DFT results

We ran r2SCAN on NbVMoO₈ (space group Cm) and found that its cell volume V is 297.0 Å³ and its number of atoms in the cell is 22.